Crystal, Symmetry, Functional, Anisotropy field Ba [T], Dimensionless magnetic hardness (κ), Theoretical maximum energy product [kJ/m³], Spin magnetisation [T]
IrCo2, Pnma, r²SCAN + SOC, 1.3, 0.65, 456, 1.51